Simulation summary

Calculations on Fe$_7$Mo$_6$ μ phase with PBEsol+DMFT yield a largest lasting moment of a d shell in the paramagnet of 0.660 μB, a largest instantaneous moment of a d shell of 1.934 μB and a mass enhancement of the quasiparticles of 1.633.